Calculated properties

[r²SCAN with HSE06 band edges] orthorhombic PrBO3, H_i defect, growth conditions giving the lowest defect formation energy: midgap formation energy = 1.40 eV
[r²SCAN with HSE06 band edges] ε-V4Ag2O11, N_O defect, 4i, frac. coords. 0.32 0 0.36, atomic μ fixed by the host's decomposition phases (remark: further charges may be stable): midgap formation energy = 3.84 eV
[r²SCAN with HSE06 band edges] GaAg2YS4 (P1), V_Ag defect, 1a site at x = 0.22, y = 0.94, z = 0.44, growth conditions giving the lowest defect formation energy (remark: further charges may be stable): midgap formation energy = 0.12 eV
[r²SCAN with HSE06 band edges] Y7LaO12 (C2/c), Zr_Y defect, Wyckoff position 4b at (0, 0.5, 0), most favourable chemical potential limit for the defect (remark: further charges may be stable): midgap formation energy = -1.21 eV